Simulation summary

Within WC, the (100) surface of Rb2KTcO4 (space group I-4) (9.5 Å film) (remark: doubtful: it includes the strain energy of another functional's geometry) is found to have a γ_surf of 0.4 J/m². CaBiBO4 (space group C2/m) was studied in PBEsol, where its static dielectric constant ε0 equals 23. K3Na2LiTeO6 (space group Cc) was studied in r2SCAN (remark: signs depend on the cell's orientation), where its r53 equals -0.87 pm/V, its r11 equals -0.74 pm/V, its r31 equals -0.49 pm/V, its r51 equals 0.37 pm/V, its r42 equals 0.35 pm/V and its r21 equals -0.12 pm/V. Within r2SCAN+U, LiNpICl4 (space group C2/m) is found to have an energy above the hull (EAH) of 124 meV per atom and a ρ of 3.41 g/cm^3.